First-principles data

When PdPtNi$_{2}$ [P4/mmm] is calculated with PBEsol, the unit cell volume is 50.87 Å³ and the number of formula units Z is 1. We ran r2SCAN+rVV10 on BiCuZr [P6$_{3}$/mmc] and found that its cell volume V is 118.6 Å³, its number of atoms in the cell is 6 and its volume per atom is 19.77 Å³. We ran r²SCAN on InRhSc$_{4}$ [F$\bar{4}$3m] and found that its volume of the unit cell is 2087 Å³, its number of atoms in the cell is 96 and its volume per atom is 21.74 Å³. We ran r²SCAN on CuMn$_{3}$Ta$_{2}$ [P6$_{3}$/mmc] and found that its cell volume V (Z = 2) is 171.0 Å³.